Computed values

At the DFT-PBEsol level, AuIrS2 (R-3m) shows a Cp (300 K) of 86.84 J/(mol K), an entropy at 298.15 K of 119.76 J/(mol K) and a n_∞ (orientational average) of 3.537.